r²SCAN predicts that orthorhombic MgYSi (Pnma, #62) has a convex hull distance ΔE_hull of 64 meV per atom, an E_coh of 4.09 eV atom⁻¹, a DOS(EF) of 0.49 per eV per atom, a Sommerfeld parameter γ from the bare DOS at EF of 3.48 mJ/(mol K²) and a mass per unit volume of 3.63 g/cc.

r2SCAN+U+rVV10 gives tetragonal MnK₂I₅ (I4mm, #107) a convex hull distance ΔE_hull of 105 meV per atom, a DOS(EF) of 0.06 per eV per atom, a Sommerfeld parameter γ from the bare DOS at EF of 1.12 mJ/(mol K²), a mass per unit volume of 3.82 g/cc and a formation energy with SOC of -1.055 eV atom⁻¹.